Calculated properties

Calculations on the cesium gold zinc telluride CsAuZnTe2 [Cmme] with r2SCAN+D4 yield a unit cell volume of 686.3 Å³ and a number of formula units Z of 4.
Calculations on m-HfO2 with PBEsol yield a conventional cell volume of 135.5 Å³ and a number of atoms in the cell of 12.
Calculations on the lithium calcium molybdenum oxide Li4CaMo3O12 [P2/c] with r²SCAN yield a unit cell volume (Z = 2) of 430.8 Å³.
With r2SCAN+U, we obtain for InMo7(P2O7)8 [P-1] a unit-cell volume (Z = 1) of 1044 Å³.
Calculations on the hafnium tantalum oxide HfTa3O8 [Pmmm] with SevenNet-l3i5 (machine-learned potential) yield a unit cell volume (12 atoms) of 146.3 Å³ and a volume per atom of 12.19 Å³.
Calculations on In33Bi31O [Pm] with r2SCAN+rVV10 yield a unit cell volume (65 atoms) of 1964 Å³.
Calculations on B2AsSb [R3m] with PET-MAD-S 1.6 (machine-learned potential) yield a volume of the conventional unit cell (hexagonal axes, Z = 3) of 190.5 Å³.
Calculations on Hf3SbN2 [P6_3/mmc] with r²SCAN yield a cell volume V (Z = 2) of 178.4 Å³.
With PET-OMAD-S (machine-learned potential), we obtain for ThCr2Si2-type SrPd2Sb2 [I4/mmm] a unit cell volume (10 atoms) of 231.8 Å³.
With SCAN, we obtain for Sn2Nb2O7 [Cc] a unit cell volume of 617.8 Å³, a number of atoms in the cell of 44 and a volume per atom of 14.04 Å³.
Calculations on the scandium bismuth carbide Sc3BiC [R-3m] with HSEsol yield a conventional cell volume (hexagonal axes) of 275.5 Å³ and a number of atoms in the cell of 15.
With N12, we obtain for Ga2NAs [P3m1] a unit-cell volume (8 atoms) of 131.9 Å³.
With PET-OMat-S (machine-learned potential), we obtain for CaHfO3 [R-3] a unit cell volume (hexagonal axes) of 412.7 Å³ and a number of atoms in the cell of 30.
With r²SCAN, we obtain for YB2C2 [P4/mbm] a volume of the unit cell (10 atoms) of 101.9 Å³.
Calculations on Sc6Al2BO [Fm-3m] with SCAN yield a volume of the conventional unit cell (Z = 4) of 729.2 Å³.
Calculations on CoZn2 [P-3m1] with PBEsol yield a cell volume of 37.11 Å³ and a number of formula units Z of 1.